Simulation summary

| Formula | Space group | Method | Result |
|---|---|---|---|
| LuRh3C | Pm-3m | DFT (r2SCAN) | volume of the conventional unit cell 69.85 Å³; number of formula units Z 1 |
| Ca2BeN2 | I4/mmm | PET-OMAD-S (machine-learned potential) | cell volume V 141.9 Å³; number of formula units Z 2; volume per atom 14.19 Å³ |
| Ga3 Ge1 Sr2 | Pmm2, No. 25 | DFT (r2SCAN) | volume of the conventional unit cell 151.2 Å³; number of atoms in the cell 6; volume per atom 25.19 Å³ |
| ErYbMg2 | P4/mmm | DFT (r2SCAN) | cell volume 109.5 Å³; number of formula units Z 1; volume per atom 27.38 Å³ |
| Ag3 Dy3 Ge1 Si2 | P-62m, No. 189 | DFT-PBEsol | volume of the conventional unit cell (9 atoms) 177.0 Å³ |
| S5 Ta1 V1 | Cmmm, No. 65 | DFT (r2SCAN) | unit cell volume (28 atoms) 884.7 Å³; volume per atom 31.60 Å³ |
| Al1 Ca1 Ge1 H1 | P3m1, No. 156 | DFT (r2SCAN) | volume of the conventional unit cell 70.92 Å³; number of atoms in the cell 4; volume per atom 17.73 Å³ |
| Pt2 S6 Ti1 | C2/m, No. 12 | r2SCAN+D3(BJ) | conventional cell volume 353.3 Å³; number of atoms in the cell 18; volume per atom 19.63 Å³ |
| Hf3 P4 V1 | P3m1, No. 156 | DFT-PBEsol | volume of the unit cell (Z = 1) 131.7 Å³ |
| CaSc5Bi6 | C2/m | r2SCAN+rVV10 | unit cell volume 665.5 Å³; number of atoms in the cell 24 |
| Bi4 Ca4 Cs1 K2 Rb1 | I4mm, No. 107 | DFT (r2SCAN) | cell volume V 1028 Å³; number of formula units Z 2 |
| Cu1 Mo1 Ni2 | I4/mmm, No. 139 | hybrid DFT (HSE06) | cell volume V 94.62 Å³; number of formula units Z 2 |
| Ge3 Sr1 Zn4 | P4/mmm, No. 123 | PBEsol+D3(BJ) | volume of the unit cell (Z = 1) 145.0 Å³ |
| Li1 Sb1 Te2 | R-3m, No. 166 | PET-OMAD-S+D3(BJ) (machine-learned potential) | cell volume (hexagonal axes, Z = 3) 307.8 Å³ |
| Au1 I3 Rb1 | C2/m, No. 12 | r2SCAN0 | cell volume V 856.6 Å³; number of formula units Z 4 |
| Bi2 Nb3 P2 Zr1 | P3m1, No. 156 | hybrid DFT (HSE06) | unit cell volume 158.5 Å³; number of formula units Z 1 |
| Li2 N4 W1 Zr1 | Pmn2_1, No. 31 | DFT (r2SCAN) | unit cell volume (16 atoms) 193.6 Å³; volume per atom 12.10 Å³ |
| Nb2Pt | P4/nmm | SevenNet-l3i5 (machine-learned potential) | unit-cell volume 105.7 Å³; number of atoms in the cell 6; volume per atom 17.62 Å³ |
| Cd1 Pd1 | P4/mmm, No. 123 | DFT (LDA) | volume of the unit cell 31.77 Å³; number of atoms in the cell 2; volume per atom 15.88 Å³ |
| Ti3VC3N | Pm-3m | DFT (r2SCAN) | volume of the unit cell 76.96 Å³; number of atoms in the cell 8 |
| NbO2 | I41/amd | PET-OMAD-S (machine-learned potential) | unit cell volume 140.5 Å³; number of atoms in the cell 12; volume per atom 11.71 Å³ |
| CdO | Pm-3n | PET-OMAD-S (machine-learned potential) | volume of the unit cell 238.8 Å³; number of atoms in the cell 12 |
| Ag1 Cs4 Cu3 | Pmm2, No. 25 | PET-OMat-S (machine-learned potential) | unit cell volume 327.8 Å³; number of formula units Z 1; volume per atom 40.98 Å³ |
| Hf2 O6 Te1 | P2_1, No. 4 | DFT (r2SCAN) | unit-cell volume 237.1 Å³; number of atoms in the cell 18 |